Computed values

At the DFT-r2SCAN level, monoclinic La6Ga2C in P2_1/c shows a volume of 30 Å³ per atom. At the DFT-HSE06 level, tetragonal Mn2HfSe4 in P4_122 shows a calculated band gap of 1.1 eV. At the DFT-HSE06 level, tetragonal PtAl4Sn in P4/mmm shows a calculated band gap of 0.0 eV. According to DFT-r2SCAN, rhombohedral MgFeCu2 in R3m has a volume of 14 Å³ per atom. According to r2SCAN+U+rVV10, monoclinic FrFe2Br8 in C2/m has a main component Vzz of the EFG tensor at Fr of 10.8 ×10²¹ V/m², an EFG asymmetry parameter η at the Fr site of 0.14, a main component Vzz of the EFG tensor at Fe of 4.48 ×10²¹ V/m² and an EFG asymmetry parameter η at the Fe site of 0.37. At the DFT-r2SCAN level, orthorhombic CuAu in Cmmm shows a theoretical density of 14.92 g cm⁻³, an atomization energy per atom of 3.72 eV/atom and an electronic DOS g(EF) of 0.286 per eV per atom. Measurements on CuAu (tetra-auricupride, P4/mmm) find a density of 15.03 g/cm³. At the DFT-r2SCAN level, monoclinic Ag2Mg3F8 in C2/m shows an electron effective mass at 7° from the normal to the bc plane of 0.57 mₑ and a me* perpendicular to that axis of 0.61 mₑ. According to r2SCAN with spin–orbit coupling, monoclinic ZrTi2Ni2Pd2As4 in Pm (remark: The undoped crystal's own electrons and holes change the coefficient by 10 μV/K or more up to 10²⁰ per cm³ at 300 K, up to 10²¹ at 600 K and up to 10²¹ at 900 K, and the second set's often at heavier doping and lower temperature too. Those values, of which some even have their sign reversed, hang on the overlap, and on giving electrons and holes the same relaxation time. r2SCAN can close a real gap) has a S_undoped(300 K) with DOS scattering of 35 uV/K, a S_undoped(600 K) with DOS scattering of 40 uV/K and a S_undoped(900 K) with DOS scattering of 40 uV/K. According to DFT-HSE06, triclinic C15H14N2OSe in P-1 has a calculated direct band gap of 2.64 eV and a calculated Eg^SOC of 2.56 eV. According to PBEsol+DMFT, orthorhombic Mn5Co6Si in Immm has a largest long-lived d-shell local moment in the paramagnetic state of 3.322 μB and a max. d-shell μ_inst of 3.530 μB. At the DFT-r2SCAN level, tetragonal NaLi2TcO4 in I-42m shows an unsigned quadrupole coupling constant (QCC) of Li of 0.229 MHz, a highest nuclear quadrupole resonance frequency of lithium of 0.114 MHz, a main component Vzz of the EFG tensor at Tc of 3.32 ×10²¹ V/m², an EFG asymmetry parameter η at the Tc site of 0.05, an unsigned quadrupole coupling constant (QCC) of Tc of 10.3 MHz and a highest nuclear quadrupole resonance frequency of technetium of 1.72 MHz. According to r2SCAN+U, trigonal Rb2MnTeO6 in P-31c has a mean local plus induced spin moment per Mn atom of 3 μB. According to DFT-r2SCAN, TlIn3S5 in C2/m has a vibrational Helmholtz energy A_vib at 50 K of 30 meV atom⁻¹, a vibrational Helmholtz energy A_vib at 100 K of 24 meV atom⁻¹, a vibrational Helmholtz energy A_vib at 200 K of 1 meV atom⁻¹, a vibrational Helmholtz energy A_vib at 298 K of -33 meV atom⁻¹, a vibrational Helmholtz energy A_vib at 600 K of -178 meV atom⁻¹ and a vibrational Helmholtz energy A_vib at 1000 K of -431 meV atom⁻¹. According to r2SCAN+rVV10, rock-salt LuBi in Fm-3m has an average phonon frequency of the Lu atoms of 89 cm⁻¹ and an average phonon frequency of the Bi atoms of 90 cm⁻¹. At the DFT-HSE06 level, InGaAl2N4 in C2/m (at 4 GPa) (remark: without LO-TO splitting) shows a highest phonon wavenumber at q = 0 (without LO–TO splitting) of 732 cm⁻¹. At the PET-OMAD-S (machine-learned potential) level, tetragonal Hf2Pt2TlSb in I-42d shows a lowest q = 0 optical phonon frequency ν_opt (minus sign if imaginary) of 77.70 cm⁻¹, an average κL at 300 K of 7.417 W m-1 K-1, a basal-plane (⊥ c) lattice thermal conductivity at T = 300 K of 7.711 W m-1 K-1, a lattice thermal conductivity κL along c at 300 K of 6.827 W m-1 K-1 and a lattice thermal conductivity (κxx + κyy + κzz)/3 at 300 K with one isotope per element of 7.446 W m-1 K-1. At the r2SCAN+rVV10 level, tetragonal BaAg2Se2 in I4_1/amd shows a main component Vzz of the EFG tensor at Ag of -18.9 ×10²¹ V/m², an EFG asymmetry parameter η at the Ag site of 0.15, a main component Vzz of the EFG tensor at Ba of 3.43 ×10²¹ V/m², an EFG asymmetry parameter η at the Ba site of 0.00, an unsigned quadrupole coupling constant (QCC) of Ba of 19.5 MHz and a highest nuclear quadrupole resonance frequency of barium of 9.77 MHz. According to r2SCAN with spin–orbit coupling, V5Fe4Co in P4/mmm has an orbital moment μL of Co for spins parallel to the c axis of 0.035 μB and a Co orbital magnetic moment (spin quantization axis along a) of 0.037 μB. According to DFT-r2SCAN, monoclinic YCuSnS3 in P2_1/m has a me* of 0.85 mₑ. At the PET-OMAD-S (machine-learned potential) level, orthorhombic Li5PS4Cl2 in Amm2 (-3% uniaxial strain along [010]) shows an energy relative to the unstrained structure of 1.948 meV atom⁻¹ and an applied uniaxial stress (σ > 0 for tension) of -1.152 GPa. At the PET-OMat-S (machine-learned potential) level, V_Ti^0 in orthorhombic HfTi2N4 in Cmcm (42-atom cell, from the pure elements) shows a formation energy of 8.7 eV. According to SCAN, trigonal Hf4TiSe8Te2 in P3m1 has a DOS within ~0.4 eV of EF of 0.254 states/eV per atom. According to HSE06 with spin–orbit coupling, the Ge0.875Sn0.125–Si0.46875Ge0.53125 heterointerface, strained to Si0.5Ge0.5 (001) has a conduction band offset ΔEc (positive if lower in Ge0.875Sn0.125) of -0.0749 eV, a valence band offset ΔEv (positive if lower in Si0.46875Ge0.53125) of 0.746 eV and a calculated Eg(Si0.46875Ge0.53125) of 0.965 eV. At the DD-RSH-CAM level, Sb_i in triclinic SbPS4 in P-1 (remark: further charges may be stable) shows a trap level Et − Ev (0/+3) of 1.71 eV, a trap depth Ec − Et (0/+3) of 1.51 eV, a trap level Et − Ev (−1/0) of 1.82 eV and a trap depth Ec − Et (−1/0) of 1.39 eV.